Q: What does r2SCAN give for TcGe (space group Pnma)?
A: The net magnetic moment is 0.00 μB per atom.

Task: estimate the r2SCAN result for Li4Ga (space group R-3m).
Answer: permittivity at 633 nm (ε1) -12 and permittivity at 633 nm (ε2) 5.8